Calculated properties

(100)-oriented olivine-type Mg$_2$SiS$_4$ surface, Mg termination above 2 S
functional: r²SCAN
E$_{surf}$: 0.47 J/m2

orthorhombic LiKCs$_2$Te$_2$ (space group Ibam)
functional: r2SCAN+rVV10
E_above_hull: 40 meV/atom
E$_{coh}$ per atom: 2.75 eV atom⁻¹
mass density: 3.88 g/cm3
heat of formation with spin-orbit effects included: -1.225 eV atom⁻¹

tetragonal EuSr$_3$Cl$_8$ (space group I4/mmm)
functional: r2SCAN+rVV10
incompressibility: 40 GPa

davemaoite (CaSiO$_3$) (space group Pm$\bar{3}$m), biaxially strained by -0.75% in the (001) plane
functional: AM05
effective mass of electrons: 0.39 m_0

orthorhombic InAu$_2$BaS$_4$ (space group I222)
functional: r2SCAN+rVV10
real part of the relative permittivity at 633 nm: 5.2
imaginary part of the dielectric constant at a wavelength of 633 nm: 1.9

orthorhombic Pt$_3$Ni$_3$Ti$_2$ (space group Pmmm)
functional: r²SCAN
second-order elastic constant C$_{11}$: 348 GPa
second-order elastic constant C$_{12}$: 181 GPa
second-order elastic constant C$_{13}$: 175 GPa
second-order elastic constant C$_{22}$: 357 GPa
second-order elastic constant C$_{23}$: 178 GPa
second-order elastic constant C$_{33}$: 347 GPa

tetragonal CuPdHf (space group I4mm)
functional: PET-MAD-S 1.6 (machine-learned potential)
cell volume per atom: 16.0 Å3/atom

Na2SrSe2 (space group P-3m1), +2% biaxial strain in the (11-20) plane, other dimensions held
functional: PBEsol+D3(BJ)
effective mass of electrons: 0.21 m_0

In2Hf2O7 (space group C2/m)
functional: r²SCAN
mass density: 7.027 g/cm3
mean nearest-neighbour distance: 1.985 Å
a: 6.760 Å
unit-cell parameter b: 9.054 Å
c-axis length: 5.475 Å
angle between the a and c axes of the conventional cell: 99.83 °

hexagonal Ru(10$\bar{1}$1) on monoclinic YTaO$_4$(001)
functional: r2SCAN+rVV10
remark: this method failed a lab check: work of separation
ideal work of separation (W$_{sep}$): 1.61 J/m2

triclinic C$_{17}$H$_{17}$BrO$_4$ (space group P$\bar{1}$)
functional: r2SCAN+rVV10
electron effective mass along an axis tilted 7 degrees from [110]: 5.7 m_0
m$_e$* (4° from c*): 32 m_0

hexagonal BaGaBO$_3$F$_2$ (space group P6$_3$/m), Er replacing Ba (Er$_{Ba}$)
functional: r2SCAN with HSE06 band edges
zero-phonon line for hole capture in charge state 0: 5.55 eV
reorganization energy for hole capture by the q = 0 defect: 2.52 eV
average phonon energy ⟨ħω⟩ for hole trapping at a defect of charge 0: 50 meV
Huang–Rhys factor (lower bound) for hole capture in the 0 charge state: 49.9
classical barrier for nonradiative hole capture in charge state 0: 0.91 eV
luminescence band maximum for radiative capture of a hole by the defect with charge 0: 3.03 eV

rhombohedral Sr$_2$SeI$_2$ (space group R$\bar{3}$m), in the Sr$_2$TeI$_2$ lattice
functional: rVV10
G$_{Hill}$: 7.37 GPa
VRH Young's modulus: 17.86 GPa
elastic stiffness constant C$_{11}$: 31.24 GPa
elastic stiffness constant C$_{12}$: 5.97 GPa
elastic stiffness constant C$_{13}$: 4.18 GPa

tetragonal AgAu$_2$Mg$_3$ (space group P4/mmm), in the Mg$_3$Ir$_2$Ag lattice
functional: PBEsol+SOC
theoretical band-gap energy: 0.00 eV

monoclinic Ga$_4$Fe$_3$ (space group C2/m)
functional: r²SCAN
mean Bader atomic volume of iron: 12.3 Å^3
mean Bader atomic volume of gallium: 14.7 Å^3

Y3PtZn2 (space group P4/mmm)
functional: v2-sregTM
density of states N(E) averaged over approximately E$_F$ ± 0.4 eV: 0.653 states/eV per atom

Sr4CaO5 (space group I4/m), Li on Ca's site
functional: r2SCAN with HSE06 band edges
remark: further charges may be stable
unpaired electron count at charge 0: 1
unpaired electron count at charge -1: 0.00

NdSF (space group P4/nmm), F vacancy, in the growth that favours it most
functional: r2SCAN with HSE06 band edges
ΔH$_f$ (E$_F$ = E$_{VBM}$ + E$_g$/2): -0.39 eV

Y2N (space group P-3m1)
functional: r2SCAN+rVV10
imaginary part of the interband dielectric function at 3 eV: 4.4
imaginary part of the interband dielectric function at 5 eV: 5.7

triclinic Nb$_2$Tl$_4$S$_{11}$ (space group P$\bar{1}$)
functional: r2SCAN+rVV10
m$_e$* (4° from [001]): 2.6 m_0
electron effective mass m* along a direction tilted 9° from the reciprocal axis a*: 5.2 m_0
m$_e$* at 14° from the (010) plane normal: 13 m_0

(001)-oriented tetragonal Nb$_2$Te surface (space group P4/nmm)
functional: r2SCAN+rVV10
E$_{surf}$: 0.26 J/m2

tetragonal CdSnAs$_2$(100) on cubic AlSb(100), lattice match 2
functional: r2SCAN+rVV10
ideal work of adhesion: 1.78 J/m2
closest atomic contact across the interface: 2.47 Å
dipole at the interface: -0.72 eV

monoclinic Zn$_2$Pd$_4$Ba$_3$ (space group C2/m)
functional: r²SCAN
N_5d(E$_F$) of Ba in states/(eV·Ba atom): 0.65
N_4d(E$_F$) of Pd in states/(eV·Pd atom): 0.18
N_3d(E$_F$) of Zn in states/(eV·Zn atom): 0.010

WSeS (space group P-6m2), holes
functional: HSE06+SOC
Seebeck coefficient at 300 K and a carrier concentration of 1e+18 cm⁻³: 462 μV/K
Seebeck coefficient at 300 K and a carrier concentration of 1e+19 cm⁻³: 265 μV/K
Seebeck coefficient at 300 K and a carrier concentration of 1e+20 cm⁻³: 89 μV/K
Seebeck coefficient at 300 K and a carrier concentration of 1e+21 cm⁻³: 21 μV/K

hexagonal Zn$_4$NiY (space group P$\bar{6}$m2)
functional: r²SCAN
EFG V$_{zz}$ (Y): 4.47 ×10²¹ V/m²
EFG asymmetry (Y): 0.00
EFG V$_{zz}$ (Ni): -1.11 ×10²¹ V/m²
EFG asymmetry (Ni): 0.00
magnitude of the Ni quadrupole coupling constant: 4.36 MHz
position of the highest-frequency peak in the nickel NQR spectrum: 2.18 MHz

(110)-oriented triclinic Ir$_4$Ni$_{12}$Ge$_{10}$BAs$_5$ surface (space group P1), without spin polarization
functional: r²SCAN
E$_{surf}$: 1.23 J/m2

rhombohedral Zr$_4$Hf$_2$Sc (space group R$\bar{3}$m)
functional: r²SCAN
unscreened Drude plasma frequency ħω_p: 3.14 eV
minimum principal-axis bare plasma energy ħω_p,min: 2.37 eV
ħω of the lowest plasmon: 16.06 eV
−Re(ε)/Im(ε) at a wavelength of 633 nm: 0.06
solar-weighted absorptance of an optically thick sample: 39 %
VLT (10 nm film): 18 %

La2Au3Zn4Al (space group P-4m2)
functional: r²SCAN
EFG V$_{zz}$ (La): 6.06 ×10²¹ V/m²
EFG asymmetry (La): 0.10
magnitude of the La quadrupole coupling constant: 30.2 MHz
position of the highest-frequency peak in the lanthanum NQR spectrum: 6.46 MHz
EFG V$_{zz}$ (Al): -2.15 ×10²¹ V/m²
EFG asymmetry (Al): 0.00

rhombohedral CdCa$_3$Br$_8$ (space group R$\bar{3}$m)
functional: r2SCAN+rVV10
energy offset between the first and second valence bands: 0.05 eV

Sr3Au2Ga3 (space group Cmcm)
functional: r²SCAN
electron occupation of the 5d subshell per gold atom: 9.7
normalized first moment of the occupied Au 5d projected density of states about E$_F$: -4.81 eV
electron occupation of the 4s subshell per gallium atom: 1.5
normalized first moment of the occupied Ga 4s projected density of states about E$_F$: -6.09 eV
electron occupation of the 4p subshell per gallium atom: 2.8
normalized first moment of the occupied Ga 4p projected density of states about E$_F$: -1.88 eV

trigonal LaFr$_3$Sb$_2$O$_6$ (space group P$\bar{3}$m1)
functional: r²SCAN
theoretical minimum direct band gap: 3.43 eV
theoretical band gap with SOC: 3.35 eV
theoretical SOC-corrected minimum direct gap: 3.38 eV

(001)-oriented tetragonal In$_3$MgLa$_{12}$ surface (space group P4/mmm), LaIn termination above 2 La, LaIn, 2 La and LaIn and, on the other side, 2 La termination above LaMg
functional: r²SCAN
average surface energy: 0.83 J/m2
average tensile surface stress (τ$_{11}$ + τ$_{22}$)/2: 1.0 N/m